We ran MACE-MPA-0+D3(BJ) (machine-learned potential) on O2 Si1 in Pna2₁, #33 and found that its unit cell volume is 174.6 Å³ and its number of formula units Z is 4.

We ran GGA-PBEsol on C2 Mo1 V1 in P4/mmm, #123 and found that its volume of the unit cell is 38.38 Å³ and its number of atoms in the cell is 4.

When O7 Pb2 Si2 Zn1 in Fddd, #70 is calculated with r²SCAN, the conventional cell volume (192 atoms) is 2709 Å³.

We ran HSE12s on Co1 Hf3 Sb2 Ti3 in P-62m, #189 and found that its unit-cell volume is 169.4 Å³, its number of formula units Z is 1 and its volume per atom is 18.82 Å³.

We ran r²SCAN on Al1 Ca1 N1 O3 Si1 in Pnma, #62 and found that its conventional cell volume (28 atoms) is 257.6 Å³.

We ran rev-vdW-DF2 on Bi2 Ge1 Te4 in R3m, #160 and found that its conventional cell volume (hexagonal axes) is 685.6 Å³ and its number of formula units Z is 3.

We ran r²SCAN on B2 Mo1 O6 in P1, #1 and found that its conventional cell volume is 115.0 Å³ and its number of atoms in the cell is 9.

When In1 Li1 Mg4 Sn1 in P4/mmm, #123 is calculated with GGA-PBEsol, the conventional cell volume (7 atoms) is 159.2 Å³.

We ran r2SCAN+rVV10 on scheelite-type YVO₄ and found that its unit cell volume is 280.6 Å³ and its number of atoms in the cell is 24.

We ran r²SCAN on Al23 N5 O27 in R3m, #160 and found that its unit cell volume (hexagonal axes, Z = 3) is 1513 Å³ and its volume per atom is 9.170 Å³.

We ran r2SCAN+U+rVV10 on Br3 Fe1 K1 in Pnma, #62 and found that its unit cell volume is 544.4 Å³ and its number of atoms in the cell is 20.

When Mg2 O4 Ti1 in C2/m, #12 is calculated with LDA, the conventional cell volume is 157.4 Å³ and the number of formula units Z is 2.

We ran PET-OMat-S (machine-learned potential) on Be2 Bi2 Li1 Na1 in P-3m1, #164 and found that its unit cell volume is 129.4 Å³ and its number of atoms in the cell is 6.

We ran WC on chalcopyrite AgGaS₂ in I-42d, #122 and found that its cell volume V is 340.1 Å³ and its number of formula units Z is 4.

When GeNb2SiSb2 in P-4m2 is calculated with WC, the conventional cell volume is 112.0 Å³ and the number of formula units Z is 1.

We ran r²SCAN on Rh1 Ti2 in I4/mmm, #139 and found that its unit cell volume is 91.21 Å³ and its number of formula units Z is 2.

When As2 Mg1 in I4₁22, #98 is calculated with r²SCAN, the unit-cell volume (Z = 4) is 290.6 Å³ and the volume per atom is 24.22 Å³.

When Co6 Cr1 W1 in Pmm2, #25 is calculated with GGA-PBEsol (remark: doubtful), the volume of the unit cell (8 atoms) is 85.93 Å³.

When Ge1 O4 Ti1 in Cmmm, #65 is calculated with GGA-PBEsol, the cell volume V (12 atoms) is 119.2 Å³ and the volume per atom is 9.930 Å³.

When Hf3 N4 Zr1 in P-6m2, #187 is calculated with GGA-PBEsol, the volume of the conventional unit cell (8 atoms) is 92.08 Å³.

When P4 Rh4 S1 Se3 in R3, #146 is calculated with GGA-PBEsol, the conventional cell volume (hexagonal axes, 36 atoms) is 571.1 Å³.

When Ag1 Al1 Rh1 Ti1 in I-4m2, #119 is calculated with vdW-DF-cx, the cell volume V is 121.8 Å³ and the number of atoms in the cell is 8.

We ran r²SCAN on LiTi2S4 in P-3m1 and found that its unit-cell volume is 123.8 Å³ and its number of formula units Z is 1.

We ran SevenNet-0 (machine-learned potential) on Co4GeSi3 in Pmc21 and found that its cell volume V is 193.3 Å³ and its number of atoms in the cell is 16.